First-principles data

crystal & space group & system & functional & largest atomic spin magnetic moment [μB] \\
\hline
orthorhombic ordered Mg0.5Zn0.5VO3 & Amm2 & spins parallel & GAM & 1.115 \\